Computed values

Crystal, Space group, System, Method, Remark, Result
Ga4Ir3La2Rh, P-4m2, -, r2SCAN, -, states at Fermi level with spin-orbit coupling 0.43 per eV per atom
La2Pt5Zn5, Pmmm, -, r2SCAN, -, "electrons per atom (filled shells, Zn 3d) 10; band centre from the Fermi level (filled shells, Zn 3d) -7.50 eV"
BiLi2S3, P-1, -, r2SCAN, -, field gradient Vzz (Bi) -33.4 ×10²¹ V/m²; field gradient's asymmetry (Bi) 0.46; quadrupole coupling size (Bi) 341 MHz; highest NQR line (Bi) 55.8 MHz
Cs2BiWO4(PO4), Ibca, -, r2SCAN, -, field gradient Vzz (Cs) -7.00 ×10²¹ V/m²; field gradient's asymmetry (Cs) 0.70; quadrupole coupling size (Cs) 0.581 MHz; highest NQR line (Cs) 0.118 MHz; field gradient Vzz (Bi) -8.82 ×10²¹ V/m²; field gradient's asymmetry (Bi) 0.73
Pu3Rb4SnTe8, R-3m, -, r²SCAN+rVV10, -, formation energy -1.25 eV per atom
Ni7Cu2, P-62m, "(10-10) surface, 5.9 Å film", EAM (force field), -, surface energy 2.83 J/m²
Au3BaGaS4, P21/c, -, r2SCAN, -, formation energy -0.87 eV per atom
Cm2WN4, Fddd, -, r2SCAN, -, hole mass (along c) 1.0 m_e; hole mass (along a) 1.9 m_e; hole mass (along b) 6.0 m_e
CaPd3S4, Pm-3n, -, r2SCAN, -, theoretical band gap 0.00 eV
MgNi4Sn2Y, R-3m, -, r2SCAN, -, mean Bader basin volume (Y) 15.1 Å³; mean Bader basin volume (Mg) 5.2 Å³; mean Bader basin volume (Ni) 16.6 Å³; mean Bader basin volume (Sn) 20.8 Å³
Ge6Hf4Ir7, Im-3m, -, r2SCAN, -, plasma frequency 2.45 eV; rms Fermi velocity 4.37 ×10⁵ m/s; resistivity times mean free path 36.6 ×10⁻¹⁶ Ω m²
NiPd2Sc3, P-3m1, -, r2SCAN, -, mean Bader charge (Sc) 1.56 e; mean Bader charge (Ni) -1.36 e; mean Bader charge (Pd) -1.67 e
As3GeLa2Pt4, P-4m2, -, r2SCAN, -, states at the Fermi level per eV per atom of its element (La 5d) 0.34; states at the Fermi level per eV per atom of its element (La 4f) 0.084; states at the Fermi level per eV per atom of its element (Pt 5d) 0.29; states at the Fermi level per eV per atom of its element (Ge 4s) 0.075; states at the Fermi level per eV per atom of its element (Ge 4p) 0.31; states at the Fermi level per eV per atom of its element (As 4s) 0.052
beryllium selenide (110)/cubic zinc sulfide (110) heterojunction, -, -, r²SCAN+rVV10 with HSE06 band edges, this method missed its lab check, conduction offset (film less substrate) 0.34 eV
ordered BeGe0.5Si0.5As2, I-4, -, r²SCAN+SOC, "The undoped crystal's own electrons and holes change the coefficient by 10 μV/K or more up to 10¹⁸ per cm³ at 900 K, and the second set's often at heavier doping and lower temperature too. Those values hang on the gap, and on giving electrons and holes the same relaxation time. r2SCAN usually makes a gap too narrow. HSE06 gives these bands a gap of 1.15 eV", "undoped conductivity over relaxation time (a, 600 K) 0.0019 ×10¹⁸ per Ω m s; undoped conductivity over relaxation time (a, 900 K) 0.045 ×10¹⁸ per Ω m s; undoped conductivity over relaxation time (c, 600 K) 0.0015 ×10¹⁸ per Ω m s; undoped conductivity over relaxation time (c, 900 K) 0.036 ×10¹⁸ per Ω m s"
PbSe2Sr, I41/amd, carriers: both, HSE06 with spin-orbit coupling where it matters, -, mean electron effective mass 0.28 electron masses
C30H28Co2N6O10, P-1, -, r²SCAN+rVV10, -, elastic constant (C24) 3.2 GPa; elastic constant (C25) 2.6 GPa; elastic constant (C26) -2.6 GPa; elastic constant (C34) 1.0 GPa; elastic constant (C35) 2.0 GPa; elastic constant (C36) 3.1 GPa
thorium(110)/Sr3GeO(100) interface, -, -, r²SCAN+rVV10, this method failed a lab check: work of separation, work of separation 1.08 J/m²
CuSCN, P63mc, "Mg on Cu's site, in equilibrium with the phases into which the crystal would decompose", r²SCAN with HSE06 band edges, further charges may be stable, formation energy with Fermi level in mid gap 1.40 eV
amorphous Si50La21B19Ge10 oxide, -, -, r²SCAN+rVV10, a learned potential made the glass, harmonic heat capacity (100 K) 0.225 J/(g K); harmonic heat capacity (150 K) 0.331 J/(g K); harmonic heat capacity (200 K) 0.416 J/(g K); harmonic heat capacity (250 K) 0.487 J/(g K); harmonic heat capacity (300 K) 0.545 J/(g K); harmonic heat capacity (400 K) 0.632 J/(g K)
CPY10, R-3m, 2/2 superlattice, PBEsol, -, formation energy -0.30 eV per atom
N3VW, P3m1, -, r2SCAN, -, volume 9.1 Å³ per atom
K2HfBrI5, I4mm, -, PBEsol, -, lowest optical phonon at the zone centre (negative if imaginary) -30.11 cm⁻¹; mean electronic relative permittivity 4.382; long-wavelength refractive index (mean over directions) 2.093; birefringence (extraordinary less ordinary index) -0.041
MnSc2Si2Ti, P-4m2, -, MS0, doubtful: it includes the strain energy of another functional's geometry, formation energy -0.59 eV per atom